Computed values

1. KLaTe2 (R-3m), at 300 K: r2SCAN+rVV10 phonon frequency at 50% of cumulative κ_lat (grain size 100 nm) 52 cm-1, phonon frequency at 90% of cumulative κ_lat (grain size 100 nm) 104 cm-1
2. ZrW2O8 (C2/m), at 300 K: r2SCAN+rVV10 phonon frequency at 50% of cumulative κ_lat (grain size 100 nm) 55 cm-1, phonon frequency at 90% of cumulative κ_lat (grain size 100 nm) 217 cm-1
3. SrNi3(CO3)4 (R32), at 600 K: r2SCAN+U phonon frequency at 50% of cumulative κ_lat (grain size 100 nm) 92 cm-1, phonon frequency at 90% of cumulative κ_lat (grain size 100 nm) 225 cm-1
4. NiScON (P4/mmm), at 300 K: DFT (r2SCAN) phonon frequency at 50% of cumulative κ_lat (grain size 100 nm) 203 cm-1, phonon frequency at 90% of cumulative κ_lat (grain size 100 nm) 380 cm-1
5. NdTeF (P4/nmm), at 300 K: DFT (r2SCAN) phonon frequency at 50% of cumulative κ_lat (grain size 100 nm) 69 cm-1, phonon frequency at 90% of cumulative κ_lat (grain size 100 nm) 133 cm-1
6. CdAlSbTe (R3m), at 300 K: r2SCAN+rVV10 phonon frequency at 50% of cumulative κ_lat (grain size 100 nm) 57 cm-1, phonon frequency at 90% of cumulative κ_lat (grain size 100 nm) 104 cm-1
7. Mg6SeS5 (C2/m), at 600 K: DFT (r2SCAN) phonon frequency at 50% of cumulative κ_lat (grain size 100 nm) 93 cm-1, phonon frequency at 90% of cumulative κ_lat (grain size 100 nm) 251 cm-1
8. ZnMoO4 (P-1), at 300 K: DFT (r2SCAN) phonon frequency at 50% of cumulative κ_lat (grain size 100 nm) 43 cm-1, phonon frequency at 90% of cumulative κ_lat (grain size 100 nm) 230 cm-1